Computed values

Te2 Y1 (P4/nmm, tetragonal), mobile electrons / r²SCAN + spin-orbit coupling (remark: The undoped crystal's own electrons and holes change the coefficient by 10 μV/K or more up to 10²¹ per cm³ at 300 K, up to 10²¹ at 600 K and up to 10²¹ at 900 K, and the second set's often at heavier doping and lower temperature too. Those values, of which some even have their sign reversed, hang on the overlap, and on giving electrons and holes the same relaxation time. r2SCAN can close a real gap) / Seebeck coefficient (1e+21 cm⁻³ doping, 600 K): 2 μV K⁻¹
alpha-PbO₂ (Pbcn, orthorhombic), mobile electrons / r²SCAN + spin-orbit coupling (remark: The undoped crystal's own electrons and holes change the coefficient by 10 μV/K or more up to 10¹⁹ per cm³ at 300 K, up to 10¹⁹ at 600 K and up to 10²⁰ at 900 K, and the second set's often at heavier doping and lower temperature too. Those values hang on the overlap, and on giving electrons and holes the same relaxation time. r2SCAN can close a real gap) / Seebeck coefficient (1e+18 cm⁻³ doping, 600 K): -59 μV K⁻¹ / Seebeck coefficient (1e+19 cm⁻³ doping, 600 K): -60 μV K⁻¹ / Seebeck coefficient (1e+20 cm⁻³ doping, 600 K): -53 μV K⁻¹
Cu2CdO4 (I41/a), electrons / r²SCAN + spin-orbit coupling (remark: The undoped crystal's own electrons and holes change the coefficient by 10 μV/K or more up to 10¹⁹ per cm³ at 600 K and up to 10²⁰ at 900 K, and the second set's often at heavier doping and lower temperature too. Those values hang on the gap, and on giving electrons and holes the same relaxation time. r2SCAN usually makes a gap too narrow. HSE06 gives these bands a gap of 1.76 eV) / Seebeck coefficient (1e+18 cm⁻³ doping, 600 K): -399 μV K⁻¹ / Seebeck coefficient (1e+19 cm⁻³ doping, 600 K): -487 μV K⁻¹ / Seebeck coefficient (1e+20 cm⁻³ doping, 600 K): -303 μV K⁻¹ / Seebeck coefficient (1e+21 cm⁻³ doping, 600 K): -117 μV K⁻¹
KSrAsO₄·8H₂O (I4₁md, tetragonal), holes in the valence band / r²SCAN + spin-orbit coupling (remark: The holes are so heavy that they may hop rather than move in bands, which the calculation assumes) / Seebeck coefficient (1e+18 cm⁻³ doping, 600 K): 813 μV K⁻¹ / Seebeck coefficient (1e+19 cm⁻³ doping, 600 K): 614 μV K⁻¹ / Seebeck coefficient (1e+20 cm⁻³ doping, 600 K): 416 μV K⁻¹ / Seebeck coefficient (1e+21 cm⁻³ doping, 600 K): 216 μV K⁻¹
Ba1 O6 Pd1 Se2 (C2/c, monoclinic), holes in the valence band / r²SCAN + spin-orbit coupling / Seebeck coefficient (1e+18 cm⁻³ doping, 600 K): 681 μV K⁻¹ / Seebeck coefficient (1e+19 cm⁻³ doping, 600 K): 483 μV K⁻¹ / Seebeck coefficient (1e+20 cm⁻³ doping, 600 K): 288 μV K⁻¹ / Seebeck coefficient (1e+21 cm⁻³ doping, 600 K): 112 μV K⁻¹
Mo2 S1 Se2 Te1 (P3m1, trigonal), mobile electrons / r²SCAN + spin-orbit coupling (remark: The undoped crystal's own electrons and holes change the coefficient by 10 μV/K or more up to 10²⁰ per cm³ at 300 K, up to 10²⁰ at 600 K and up to 10²⁰ at 900 K, and the second set's often at heavier doping and lower temperature too. Those values, of which some even have their sign reversed, hang on the overlap, and on giving electrons and holes the same relaxation time. r2SCAN can close a real gap. HSE06 gives these bands no gap) / Seebeck coefficient (1e+18 cm⁻³ doping, 600 K): 12 μV K⁻¹ / Seebeck coefficient (1e+20 cm⁻³ doping, 600 K): -23 μV K⁻¹
PbZrO3 (Imma), electrons / r²SCAN + spin-orbit coupling / Seebeck coefficient (1e+18 cm⁻³ doping, 600 K): -461 μV K⁻¹ / Seebeck coefficient (1e+19 cm⁻³ doping, 600 K): -267 μV K⁻¹ / Seebeck coefficient (1e+20 cm⁻³ doping, 600 K): -104 μV K⁻¹
Ag4 Se4 Zr1 (I4̄2m, tetragonal), mobile electrons / HSE06 + spin-orbit coupling / Seebeck coefficient (1e+18 cm⁻³ doping, 600 K): -451 μV K⁻¹ / Seebeck coefficient (1e+19 cm⁻³ doping, 600 K): -258 μV K⁻¹ / Seebeck coefficient (1e+20 cm⁻³ doping, 600 K): -97 μV K⁻¹
O3 Pb1 Te1 (P4₁, tetragonal), holes in the valence band / HSE06 + spin-orbit coupling / Seebeck coefficient (1e+18 cm⁻³ doping, 600 K): 760 μV K⁻¹ / Seebeck coefficient (1e+19 cm⁻³ doping, 600 K): 561 μV K⁻¹ / Seebeck coefficient (1e+20 cm⁻³ doping, 600 K): 364 μV K⁻¹ / Seebeck coefficient (1e+21 cm⁻³ doping, 600 K): 173 μV K⁻¹
BaSrZr2O6 (Cmmm), electrons / HSE06 + spin-orbit coupling / Seebeck coefficient (1e+18 cm⁻³ doping, 600 K): -579 μV K⁻¹ / Seebeck coefficient (1e+19 cm⁻³ doping, 600 K): -383 μV K⁻¹ / Seebeck coefficient (1e+20 cm⁻³ doping, 600 K): -203 μV K⁻¹ / Seebeck coefficient (1e+21 cm⁻³ doping, 600 K): -81 μV K⁻¹
spinel MgRh2O4 (Fd-3m), holes / HSE06 + spin-orbit coupling / Seebeck coefficient (1e+18 cm⁻³ doping, 600 K): 842 μV K⁻¹ / Seebeck coefficient (1e+19 cm⁻³ doping, 600 K): 644 μV K⁻¹ / Seebeck coefficient (1e+20 cm⁻³ doping, 600 K): 445 μV K⁻¹ / Seebeck coefficient (1e+21 cm⁻³ doping, 600 K): 250 μV K⁻¹
S1 Se1 (P1, triclinic), holes in the valence band / r²SCAN + spin-orbit coupling / Seebeck coefficient (1e+18 cm⁻³ doping, 600 K): 667 μV K⁻¹ / Seebeck coefficient (1e+19 cm⁻³ doping, 600 K): 469 μV K⁻¹ / Seebeck coefficient (1e+20 cm⁻³ doping, 600 K): 276 μV K⁻¹ / Seebeck coefficient (1e+21 cm⁻³ doping, 600 K): 106 μV K⁻¹